Calculated properties

Within r2SCAN meta-GGA, Ca2Rh3IrSb4 [P-4m2] (remark: metallic, and in good metals electrons carry most of the heat) is found to have a longitudinal sound velocity of 4.10 km s⁻¹, a S-wave velocity VS of 1.77 km s⁻¹, a vm of 2.00 km s⁻¹, a characteristic Debye temperature Θ of 215 K and a κ_min of 0.56 W/(m·K).